First-principles data

YMg₅Rh₂ in Immm was studied in r2SCAN meta-GGA, where its Y-4d N(EF) per eV per Y atom equals 0.75 and its Rh-4d N(EF) per eV per Rh atom equals 0.37. Y4Sn3 in I-43d was studied in r2SCAN meta-GGA, where its Y-4d N(EF) per eV per Y atom equals 0.16, its Sn-5s N(EF) per eV per Sn atom equals 0.001 and its Sn-5p N(EF) per eV per Sn atom equals 0.008. Within r2SCAN meta-GGA, Ta₄Nb₅Ru in P4/mmm is found to have a Ta-5d N(EF) per eV per Ta atom of 0.93, a Nb-4d N(EF) per eV per Nb atom of 0.91 and a Ru-4d N(EF) per eV per Ru atom of 0.45. Sr₂Ag₃InGe₄ in P4̄m2 was studied in r2SCAN meta-GGA, where its Sr-4d N(EF) per eV per Sr atom equals 0.20, its Ag-4d N(EF) per eV per Ag atom equals 0.079, its In-5s N(EF) per eV per In atom equals 0.011, its In-5p N(EF) per eV per In atom equals 0.066, its Ge-4s N(EF) per eV per Ge atom equals 0.038 and its Ge-4p N(EF) per eV per Ge atom equals 0.41. Within r2SCAN meta-GGA, MoNiAu₂ in P4mm is found to have a Mo-4d N(EF) per eV per Mo atom of 1.26, a Ni-3d N(EF) per eV per Ni atom of 0.70 and an Au-5d N(EF) per eV per Au atom of 0.16. Within r2SCAN meta-GGA, MgHfRuPt in F4̄3m is found to have a Hf-5d N(EF) per eV per Hf atom of 0.11, a Ru-4d N(EF) per eV per Ru atom of 0.088 and a Pt-5d N(EF) per eV per Pt atom of 0.040. Within r2SCAN meta-GGA, Ba₂AuGe in Cmcm is found to have a Ba-5d N(EF) per eV per Ba atom of 0.61, an Au-5d N(EF) per eV per Au atom of 0.020, a Ge-4s N(EF) per eV per Ge atom of 0.027 and a Ge-4p N(EF) per eV per Ge atom of 0.31. Within r2SCAN meta-GGA, HfZr2C2 in C2/c is found to have a Hf-5d N(EF) per eV per Hf atom of 0.51, a Zr-4d N(EF) per eV per Zr atom of 0.74 and a C-2p N(EF) per eV per C atom of 0.086.